formula, symmetry, method, remark, result, experiment
Au12Ba2Pd5, R-3m, r2SCAN, -, convex hull distance ΔE_hull 3 meV/atom; energy of cohesion 3.83 eV/atom; N(EF) 0.29 per eV per atom; band-structure Sommerfeld coefficient γ_band 13.1 mJ/(mol K²); D_calc 14.19 g cm⁻³; formation energy E_f calculated with spin–orbit coupling (SOC) -0.375 eV/atom, -
glassy C55Si27N11H7 (2.098 g/cm3), -, r2SCAN+rVV10, a learned potential made the glass, vibrational entropy (300 K) 1.191 k_B per atom; phonon zero-point energy 134 meV/atom, -
CdScSn, Cmmm, r2SCAN, -, convex hull distance ΔE_hull 26 meV/atom; energy of cohesion 3.23 eV/atom; N(EF) 0.43 per eV per atom; band-structure Sommerfeld coefficient γ_band 3.06 mJ/(mol K²); D_calc 6.91 g cm⁻³; formation energy E_f calculated with spin–orbit coupling (SOC) -0.445 eV/atom, -
Ag2SiO3, P212121, r2SCAN, -, isochoric heat capacity CV at T = 50 K 36.6 J/(mol K); isochoric heat capacity CV at T = 100 K 63.0 J/(mol K); isochoric heat capacity CV at T = 200 K 94.2 J/(mol K); isochoric heat capacity CV at T = 298 K 112.2 J/(mol K); isochoric heat capacity CV at T = 600 K 135.6 J/(mol K); isochoric heat capacity CV at T = 1000 K 144.0 J/(mol K), Ag2SiO3 (amorphous): heat capacity = 30.36 cal/(mol K) (298 K)
Ga5Zn, Cmmm, r2SCAN, -, convex hull distance ΔE_hull 130 meV/atom; energy of cohesion 2.48 eV/atom; N(EF) 0.33 per eV per atom; band-structure Sommerfeld coefficient γ_band 4.68 mJ/(mol K²); D_calc 6.67 g cm⁻³, -
Pd3Zn, R-3m, PBEsol+DMFT, -, electronic heat capacity coefficient 7.440 mJ/(mol K²), -
AuCuIn2Se4, I-42m, r2SCAN+rVV10, -, convex hull distance ΔE_hull 55 meV/atom; energy of cohesion 3.44 eV/atom; N(EF) 0.007 per eV per atom; band-structure Sommerfeld coefficient γ_band 0.136 mJ/(mol K²); D_calc 6.54 g cm⁻³; formation energy E_f calculated with spin–orbit coupling (SOC) -0.431 eV/atom, -
FeSb2, Pnnm, PBEsol+DMFT, -, electronic heat capacity coefficient 8.661 mJ/(mol K²), -
Co3Yb, R-3m, r2SCAN, -, convex hull distance ΔE_hull 0.0 meV/atom; energy of cohesion 4.10 eV/atom; N(EF) 1.02 per eV per atom; band-structure Sommerfeld coefficient γ_band 9.60 mJ/(mol K²); D_calc 10.15 g cm⁻³; formation energy E_f calculated with spin–orbit coupling (SOC) -0.074 eV/atom, -
solid Pd3Sn, -, r2SCAN, -, excess volume relative to the pure elements -11.4 %; formation energy -208.8 kJ/mol; energy with respect to the most stable combination of other phases -40 kJ/mol; elastic modulus 161 GPa; bulk modulus 167 GPa; shear modulus of elasticity 60 GPa, -
AlLaNPd, P4/nmm, r2SCAN, -, convex hull distance ΔE_hull 49 meV/atom; energy of cohesion 5.30 eV/atom; N(EF) 0.33 per eV per atom; band-structure Sommerfeld coefficient γ_band 3.08 mJ/(mol K²); D_calc 6.80 g cm⁻³, -
PPbRbS4, P212121, r2SCAN+rVV10, -, vibrational contribution to the entropy at 50 K 49.0 J/(mol K); vibrational contribution to the entropy at 100 K 108.5 J/(mol K); vibrational contribution to the entropy at 200 K 193.9 J/(mol K); vibrational contribution to the entropy at 298 K 253.4 J/(mol K); vibrational contribution to the entropy at 600 K 367.5 J/(mol K); vibrational contribution to the entropy at 1000 K 455.0 J/(mol K), -